Computed values

We ran r2SCAN+rVV10 on RbSiTe3 (P-1, triclinic) and found that its unit cell volume (10 atoms) is 366.2 Å³.

When PbPtF6 (R-3m) is calculated with BEEF-vdW, the unit cell volume (hexagonal axes, 24 atoms) is 357.5 Å³.

When Rb2Cd2Te2S (C2/m, monoclinic) is calculated with r2SCAN+rVV10, the unit cell volume (14 atoms) is 481.0 Å³ and the volume per atom is 34.36 Å³.

We ran PBE+U on MnMoO4 (I41/a, tetragonal) and found that its unit cell volume (Z = 4) is 289.4 Å³ and its volume per atom is 12.06 Å³.

When CsAlO2 (Fd-3m, cubic) is calculated with r²SCAN, the volume of the conventional unit cell (32 atoms) is 536.3 Å³ and the volume per atom is 16.76 Å³.

We ran GGA-PBEsol on LaYH6O6 (P-6, hexagonal) and found that its cell volume V is 128.2 Å³ and its number of formula units Z is 1.

We ran r2SCAN+D4 on trirutile NiTa2O6 and found that its unit cell volume is 202.0 Å³ and its number of formula units Z is 2.

We ran GGA-PBEsol on Cu2AuIn (P4/mmm, tetragonal) and found that its cell volume is 60.61 Å³ and its number of atoms in the cell is 4.

When ZrAl4 (P4/nmm) is calculated with r²SCAN, the unit-cell volume is 340.6 Å³ and the number of atoms in the cell is 20.

We ran r²SCAN on Hf2ZrIr6Pt3 (C2/m, monoclinic) and found that its conventional cell volume (24 atoms) is 373.3 Å³.

When MgLa2O4 (I4/mmm, tetragonal) is calculated with GGA-PBE, the unit-cell volume is 194.2 Å³, the number of formula units Z is 2 and the volume per atom is 13.87 Å³.

We ran vdW-DF-cx on BiSF (P3m1, trigonal) and found that its conventional cell volume is 59.80 Å³ and its number of atoms in the cell is 3.

When RhCu2Al6 (C2/m, monoclinic) is calculated with GGA-PBE, the conventional cell volume (18 atoms) is 298.9 Å³.

When RbFeSe2O8 (P321) is calculated with PBE+U, the volume of the unit cell (12 atoms) is 210.2 Å³.

When cubic ZnS is calculated with r2SCAN+D3(BJ), the cell volume is 153.1 Å³ and the number of formula units Z is 4.

We ran GGA-PBE on Ni4ZnO5 (Immm) and found that its cell volume V (Z = 2) is 191.5 Å³.